DFT results

- Sr₂UCdO₆ (Fm-3m, cubic): HSE06 unit cell volume 618.3 Å³, number of atoms in the cell 40